{"compound": "LuFe3CoAs12", "space_group": "R-3", "method": "r²SCAN", "unit cell volume (hexagonal axes, Z = 3) [Å³]": 841.5, "volume per atom [Å³]": 16.50}
{"compound": "B1 SrS", "method": "revTPSS", "volume of the conventional unit cell [Å³]": 220.5, "number of formula units Z": 4}
{"compound": "Ni5PbGe", "space_group": "P4/mmm, tetragonal", "method": "r²SCAN", "unit cell volume (Z = 1) [Å³]": 92.52, "volume per atom [Å³]": 13.22}
{"compound": "NaY3S3TeSe", "space_group": "P-6", "method": "PBEsol", "volume of the unit cell [Å³]": 336.3, "number of formula units Z": 1, "volume per atom [Å³]": 37.37}
{"compound": "Gd2NpN4", "space_group": "Pbam, orthorhombic", "method": "r²SCAN", "conventional cell volume [Å³]": 201.6, "number of formula units Z": 2}
{"compound": "GeSiCSn", "space_group": "R3m, rhombohedral", "method": "PBE", "unit cell volume (hexagonal axes, 12 atoms) [Å³]": 233.4}
{"compound": "baddeleyite (ZrO2)", "method": "rigid-ion Morse (force field)", "volume of the unit cell (Z = 4) [Å³]": 141.6, "volume per atom [Å³]": 11.80}
{"compound": "CaSrTi2O6", "space_group": "Pmm2", "method": "MACE-MPA-0 (machine-learned potential)", "unit cell volume [Å³]": 122.5, "number of formula units Z": 1, "volume per atom [Å³]": 12.25}
{"compound": "NiGe2", "space_group": "Fm-3m, cubic", "method": "SevenNet-0 (machine-learned potential)", "unit-cell volume [Å³]": 190.0, "number of formula units Z": 4, "volume per atom [Å³]": 15.83}
{"compound": "LiTh2Ir4Si3", "space_group": "P-4m2", "method": "r²SCAN", "cell volume [Å³]": 172.3, "number of atoms in the cell": 10}
{"compound": "AgCd2AlS4", "space_group": "I-42m, tetragonal", "method": "AM05", "volume of the unit cell [Å³]": 366.6, "number of atoms in the cell": 16}
{"compound": "BaV2P2", "space_group": "I4/mmm", "method": "PET-OMat-S (machine-learned potential)", "volume of the conventional unit cell (Z = 2) [Å³]": 199.8}
{"compound": "Y2SnSe5", "space_group": "P2_1/m, monoclinic", "method": "r²SCAN+rVV10", "conventional cell volume (Z = 2) [Å³]": 396.6, "volume per atom [Å³]": 24.79}
{"compound": "Hg2SSe", "space_group": "P63mc", "method": "r²SCAN", "cell volume (8 atoms) [Å³]": 222.2}
{"compound": "Ba2CaB2S6", "space_group": "C2/m", "method": "r²SCAN", "cell volume V [Å³]": 531.7, "number of formula units Z": 2}
{"compound": "LuBa2Cu3O6", "space_group": "P4/mmm", "method": "r²SCAN", "volume of the unit cell (Z = 1) [Å³]": 174.3}
{"compound": "Cs2TiSn3O9", "space_group": "P63/m", "method": "r²SCANh", "unit-cell volume (Z = 2) [Å³]": 531.0}
{"compound": "BaAl2O4", "space_group": "P6_322, hexagonal", "method": "r²SCAN", "unit-cell volume [Å³]": 208.6, "number of atoms in the cell": 14}
{"compound": "CrB-type CaSi", "space_group": "Cmcm, orthorhombic", "method": "PBE", "conventional cell volume [Å³]": 190.0, "number of formula units Z": 4, "volume per atom [Å³]": 23.75}
{"compound": "InGa2NAs2", "space_group": "Imm2, orthorhombic", "method": "HSE06", "unit cell volume [Å³]": 240.3, "number of atoms in the cell": 12}
{"compound": "ordered GaAs0.5Sb0.5", "space_group": "P3m1, trigonal", "method": "HSE06", "unit cell volume [Å³]": 103.4, "number of atoms in the cell": 4}
{"compound": "WSeTe", "space_group": "R3m, rhombohedral", "method": "LDA", "cell volume (hexagonal axes, Z = 3) [Å³]": 197.3}
{"compound": "TiO2-B", "method": "PET-OMat-S (machine-learned potential)", "unit cell volume (24 atoms) [Å³]": 293.5}
{"compound": "LaCoPtSi2", "space_group": "P4/nmm, tetragonal", "method": "PBEsol", "unit cell volume (10 atoms) [Å³]": 168.1}
{"compound": "NbTe2H", "space_group": "R3m, rhombohedral", "method": "rev-vdW-DF2", "unit-cell volume (hexagonal axes, 12 atoms) [Å³]": 246.0}
{"compound": "MnSe", "space_group": "Cmcm", "method": "PBE", "unit-cell volume (8 atoms) [Å³]": 186.4, "volume per atom [Å³]": 23.30}
{"compound": "Al4P3As", "space_group": "R3m, rhombohedral", "method": "GFN1-xTB (tight binding)", "volume of the unit cell (hexagonal axes) [Å³]": 516.3, "number of formula units Z": 3}
{"compound": "Al3P2As", "space_group": "Imm2", "method": "LDA", "cell volume (Z = 2) [Å³]": 250.8}
{"compound": "MoPtNi2", "space_group": "I-4m2, tetragonal", "method": "PBEsol", "volume of the unit cell [Å³]": 101.3, "number of atoms in the cell": 8}
{"compound": "Zr4CN3", "space_group": "Amm2, orthorhombic", "method": "LDA", "cell volume (16 atoms) [Å³]": 194.3}
{"compound": "W2Co3Ag3", "space_group": "Amm2", "method": "MS1", "volume of the unit cell (Z = 2) [Å³]": 225.7}
{"compound": "cubic NbN", "method": "CHGNet 0.3.0 (machine-learned potential)", "remark": "doubtful: the cell's symmetry or starting geometry may have kept it from a lower structure", "cell volume [Å³]": 88.18, "number of atoms in the cell": 8, "volume per atom [Å³]": 11.02}